Simulation summary

Calculations on a neutral Ta vacancy defect in hexagonal TaBaSe$_3$ (space group P6$_3$/mmc, no. 194) (Ta-rich) with r2SCAN+rVV10 yield a formation enthalpy of 1.25 eV.

Calculations on a neutral Cd vacancy defect (next to 3 Se and 1 Te) in rhombohedral ZnCd$_3$Se$_2$Te$_2$ (space group R3m, no. 160) (32-atom cell, from the pure elements) with mBEEF (remark: doubtful: it includes the strain energy of another functional's geometry) yield a formation enthalpy of 3.39 eV.

With GGA-PBEsol, we obtain for a neutral Fe vacancy in ZrFe4P2 (space group P42/mnm) (28-atom cell, from the pure elements) a formation enthalpy of 1.60 eV.

Calculations on a neutral Rh vacancy defect in tetragonal Rh$_2$CaBaGe$_2$ (space group P4mm, no. 99) (24-atom cell, from the pure elements) with MACE-MPA-0 (machine-learned potential) yield a formation enthalpy of 1.91 eV.

With HSE, we obtain for a neutral Se antisite on the S site in cubic FeSeS (space group P2$_1$3, no. 198) (24-atom cell, from the pure elements) (remark: doubtful: it includes the strain energy of another functional's geometry) a formation enthalpy of 0.38 eV.

With r²SCAN, we obtain for a neutral Mg-on-Zn antisite in MgZnSSe (space group P63mc) (32-atom cell, from the pure elements) a formation enthalpy of -1.21 eV.

Calculations on a neutral Ti antisite on the Hf site (next to 3 S and 3 Se) in trigonal Ti$_2$Hf$_2$SSe$_7$ (space group P3m1, no. 156) (36-atom cell, from the pure elements) with rVV10 yield a formation enthalpy of 0.72 eV.

Calculations on a neutral Sc vacancy defect in cubic Ga$_{16}$Ru$_7$Sc$_6$ (space group Fm$\bar{3}$m, no. 225) (Sc-rich) with r²SCAN yield a formation enthalpy of 2.34 eV.

With HSE, we obtain for a neutral Bi vacancy defect in rhombohedral BiKSe$_2$ (space group R3m, no. 160) (28-atom cell, from the pure elements) (remark: doubtful: it includes the strain energy of another functional's geometry) a formation enthalpy of 5.00 eV.

With MACE-MPA-0 (machine-learned potential), we obtain for a neutral Fe vacancy defect in tetragonal Zn$_2$NiFe (space group P4mm, no. 99) (32-atom cell, from the pure elements) a formation enthalpy of 1.09 eV.

Calculations on a neutral Sc antisite on the Se site (next to 1 Ca and 5 Sc) in tetragonal ScCaSe$_2$ (space group P4/nmm, no. 129) (32-atom cell, from the pure elements) with r2SCAN+SOC (remark: doubtful: it includes the strain energy of another functional's geometry) yield a formation enthalpy of 6.93 eV.

Calculations on a neutral Ni vacancy defect in tetragonal NiCeSb$_2$ (space group P4/nmm, no. 129) (32-atom cell, from the pure elements) with AM05 (remark: doubtful: it includes the strain energy of another functional's geometry) yield a formation enthalpy of 0.48 eV.

Calculations on a neutral Ta vacancy defect in trigonal MoW$_4$TaN$_6$ (space group P3m1, no. 156) (48-atom cell, from the pure elements) with MACE-MPA-0 (machine-learned potential) (remark: doubtful: the cells may differ in a second way, such as a distortion that only some of them made, so their differences needn't come from the stated change) yield a formation enthalpy of -0.24 eV.

Calculations on a neutral Al vacancy (next to 6 Al and 6 Ga) in Ga5Al7 (space group C2/m) (36-atom cell, Al-rich) with PET-OMat-S (machine-learned potential) yield a formation enthalpy of 0.30 eV.

Calculations on a neutral Al vacancy defect (site 1 of 2) in monoclinic Al$_2$In$_3$P$_5$ (space group Cm, no. 8) (30-atom cell, from the pure elements) with GGA-PBEsol yield a formation enthalpy of 3.90 eV.

With DFT-LDA, we obtain for a neutral Ge antisite on the Hf site (site 2 of 2) in monoclinic Hf$_3$GeO$_8$ (space group P2/m, no. 10) (24-atom cell, from the pure elements) (remark: doubtful: it includes the strain energy of another functional's geometry) a formation enthalpy of 7.11 eV.

Calculations on a neutral Ni-on-Y antisite in Y2Ir3NiAl4 (space group P-4m2) (30-atom cell, from the pure elements) with r2SCAN+rVV10 (remark: doubtful: it includes the strain energy of another functional's geometry) yield a formation enthalpy of 4.03 eV.

Calculations on a neutral Co antisite on the Si site in tetragonal CoMn$_2$Si (space group I4/mmm, no. 139) (32-atom cell, from the pure elements) with GGA-PBEsol (remark: doubtful) yield a formation enthalpy of 2.18 eV.

Calculations on a neutral Au vacancy defect in tetragonal Au$_4$Cr (space group I4/m, no. 87) (Au-rich) with r²SCAN yield a formation enthalpy of 0.79 eV.

With TM, we obtain for a neutral native Pb interstitial in monoclinic Pb$_4$S$_2$SeTe (space group C2, no. 5) (32-atom cell, from the pure elements) (remark: doubtful: it includes the strain energy of another functional's geometry) a formation enthalpy of 1.64 eV.

Calculations on neutral Li in an interstitial position in cotunnite-type MnF$_2$ (24-atom cell, Mn-rich) with GGA-PBEsol (remark: not the ground state) yield a formation enthalpy of 0.72 eV.

With r²SCAN, we obtain for a neutral N vacancy defect in tetragonal La$_3$Si$_6$N$_{11}$ (space group P4bm, no. 100) (N-rich) a formation enthalpy of 4.66 eV.

Calculations on a neutral Se vacancy in a sheet of TeSe2 (36-atom cell, Se-rich) with r²SCAN (remark: doubtful: the cells may differ in a second way, such as a distortion that only some of them made, so their differences needn't come from the stated change) yield a formation enthalpy of 0.33 eV.

Calculations on a neutral Pd vacancy defect in hexagonal PdCa$_2$Ge$_3$ (space group P6/mmm, no. 191) (Pd-rich) with r²SCAN yield a formation enthalpy of 1.69 eV.